AuCl (I41/amd), S on Cl's site by r2SCAN+rVV10 with HSE06 band edges → photoluminescence linewidth at 300 K for recombination of a conduction-band electron with the defect in charge state 0 0.19 eV
C18H36Cl4N8O6Pt (#2) by r2SCAN+rVV10 shifted to the HSE06 gap → n(589 nm) at 24° from the b axis 1.70, n (λ = 589 nm, E at 20° to a) 1.71, n (λ = 589 nm, E at 40° to c) 1.91
half-Heusler NiTmSb, n-type carriers by r2SCAN + spin-orbit coupling (remark: The undoped crystal's own electrons and holes change the coefficient by 10 μV/K or more up to 10¹⁹ per cm³ at 600 K and up to 10²⁰ at 900 K, and the second set's often at heavier doping and lower temperature too. Those values, of which some even have their sign reversed, hang on the gap, and on giving electrons and holes the same relaxation time. In the DFT code and without spin-orbit coupling, HSE06 gives these bands a gap of 0.41 eV) → thermopower S with 1e+18 carriers/cm³ at 300 K -604 uV/K, thermopower S with 1e+19 carriers/cm³ at 300 K -411 uV/K, thermopower S with 1e+20 carriers/cm³ at 300 K -217 uV/K, thermopower S with 1e+21 carriers/cm³ at 300 K -60 uV/K
Li4TiSe4 (I-42m) by r²SCAN → calculated band gap 2.33 eV
(0001) Zr2CO surface (#166), top layer a half layer of O, then Zr by r²SCAN → perpendicular relaxation of the outermost oxygen atoms away from the slab's central plane -0.32 Å
Mg2Ba2GeSi (#99) by r²SCAN → heat of formation -0.56 eV/atom
AlCuTeS (#9), Si-on-Al substitution by r2SCAN with HSE06 band edges → no-phonon line energy for hole trapping by the defect in charge state 0 1.56 eV, Franck-Condon shift dFC for capture of a hole by a center of charge 0 0.50 eV, average phonon energy for hole capture in charge state 0 26 meV, Huang–Rhys factor (lower bound) for hole capture in the 0 charge state 19.2, ΔEb (classical, nonradiative hole capture, q = 0) 0.56 eV, emission peak energy for radiative hole capture in charge state 0 1.06 eV
Nb2HfC3 (#129) by r²SCAN → heat of formation -0.78 eV/atom
AgNiAs2 (#164) by r²SCAN → CIE L* 83, a* value -1, color parameter b* 6, C*ab 6
rock-salt SnSe (Fm-3m), -1.2% uniaxial strain along [110] by r²SCAN → energy relative to the unstrained structure 0.776 meV atom⁻¹, uniaxial stress (+ tensile, − compressive) -0.742 GPa
Mg2Pb (Fm-3m), temperature: 300 by Boltzmann equation in PET-MAD, on a structure that the potential relaxed and DFT didn't → mean LTC at 300 K (phonon Boltzmann equation, machine-learned force field) 6.38 W/mK, MLIP-BTE lattice thermal conductivity κL in the best-conducting direction at 300 K 6.38 W/mK, lattice thermal conductivity along the least conductive direction at 300 K (BTE, machine-learned potential) 6.38 W/mK, ratio of maximum to minimum directional lattice thermal conductivity at 300 K from the Boltzmann transport equation with a machine learning interatomic potential 1.00, average lattice thermal conductivity without isotope scattering at 300 K from the Boltzmann transport equation with a machine-learned interatomic potential 6.56 W/mK, MLIP-predicted mean relative line width of the phonon modes at 300 K from the Peierls-Boltzmann equation 1.25 %
K2Y2NpSe6 (C2/m) by r2SCAN+rVV10 → average Bader volume of K 22.2 Å3, average Bader volume of Y 15.2 Å3, average Bader volume of Np 20.2 Å3, average Bader volume of Se 39.7 Å3
Cu2SiSeS2 (#44), Cu vacancy by r2SCAN with HSE06 band edges → acceptor ionization energy (0/1-) 0.06 eV, acceptor level (0/1-) below Ec 1.21 eV
In2AuPd5 (#139) by r²SCAN → volume per atom 16.3 Å³ per atom
B2NAs, 2D form by GGA-PBEsol → VBM depth below vacuum 5.19 eV
Ag4BaSb2 (#136) by r²SCAN → calculated band gap 0.00 eV
NiHgAgF6 (#15) by r2SCAN+U → magnetic moment per atom 0.00 μ_B/atom
ordered GeS0.5Te0.5 (#160), -0.75% biaxial strain in the (0001) plane by optB86b-vdW → calculated min. direct gap 0.568 eV
Sc3PS2 (#71) by r²SCAN → clean-limit London penetration depth (r2SCAN, with any spin-orbit correction) 45 nm, r2SCAN superconducting coherence length in the clean limit, including any spin-orbit correction 3557 nm, product λ⟨ω²⟩ of EPC constant and mean square phonon frequency in r2SCAN, with any SOC correction 261 meV², logarithmic average phonon frequency ω_log 24.0 meV
Na2Ca3Al2F14 (I213) by r2SCAN shifted to the HSE06 gap → threshold energy for direct absorption of 10 per micrometer 10.43 eV, coefficient of direct absorption for 589 nm light 0.00 per μm, limiting efficiency of a 0.5-micrometre-thick solar cell based on the direct absorption spectrum 0.0 %
Ir2TiSr6O12 (#12) by HSE → calculated band gap 0.78 eV
CuBF4 (P21/c) by r²SCAN → average Bader volume of Cu 15.1 Å3, average Bader volume of B 1.0 Å3, average Bader volume of F 13.8 Å3
CsRuO3 (P21/c) by OFR2 (remark: not the ground state; doubtful) → magnetic moment per atom 0.20 μ_B/atom
Sr2Ge2Se5 (#14), Ge vacancy, site 4e at 0.49 0.02 0.69 by r2SCAN+rVV10 with HSE06 band edges (remark: further charges may be stable) → emission FWHM at 300 K for hole capture in charge state +1 0.41 eV
C6H3Li2N3O7 (#4) by r2SCAN+rVV10 → energy separation ΔE to the next valence band 0.00 eV
Sr2InGeTe5 (Cmc21) by r2SCAN+rVV10 → electric field gradient (EFG) Vzz at indium nuclei 6.61 ×10²¹ V/m², electric field gradient asymmetry η at the indium nucleus 0.33, magnitude of the In quadrupole coupling constant 123 MHz, position of the highest-frequency peak in the indium NQR spectrum 20.4 MHz, electric field gradient (EFG) Vzz at germanium nuclei -6.29 ×10²¹ V/m², electric field gradient asymmetry η at the germanium nucleus 0.09
CdFrP (#129) by r2SCAN+rVV10 → conduction-band effective mass parallel to the ab plane 0.20 m_0, effective electron mass in the c direction 1.2 m_0
ordered CoGa0.8Al0.2 (#123), +1.5% uniaxial strain along [110], other dimensions held by r2SCAN+rVV10 → energy relative to the unstrained structure 2.933 meV atom⁻¹, uniaxial stress (+ tensile, − compressive) 5.245 GPa
Ga2ZnBr8 (#12) by r2SCAN+rVV10 → electric field gradient (EFG) Vzz at zinc nuclei 3.08 ×10²¹ V/m², electric field gradient asymmetry η at the zinc nucleus 0.02, magnitude of the Zn quadrupole coupling constant 9.09 MHz, position of the highest-frequency peak in the zinc NQR spectrum 2.73 MHz, electric field gradient (EFG) Vzz at gallium nuclei -3.92 ×10²¹ V/m², electric field gradient asymmetry η at the gallium nucleus 0.93
Al3ZnMg3Ge2 (#189) by r²SCAN → electric field gradient (EFG) Vzz at germanium nuclei -3.45 ×10²¹ V/m², electric field gradient asymmetry η at the germanium nucleus 0.00, magnitude of the Ge quadrupole coupling constant 16.4 MHz, position of the highest-frequency peak in the germanium NQR spectrum 2.73 MHz
AgIr5 (#123) by PET-OMAD-S (machine-learned potential) → volume per atom 14.5 Å³ per atom
LiScVF6 (P42nm) by r2SCAN + spin-orbit coupling → magneto-crystalline anisotropy energy density K_MCA -0.040 MJ/m³, magnetocrystalline anisotropy (MCA) -0.027 meV per magnetic atom, spin magnetisation 0.33 T